Calculated properties

Compound & Space group & Method & Calculated E$_g$^dir [eV] \\
\hline
BeLiSb & F-43m & HSE06 & 2.63 \\
CdGeTe$_4$Tl$_2$ & I-42m & HSE06 & 0.76 \\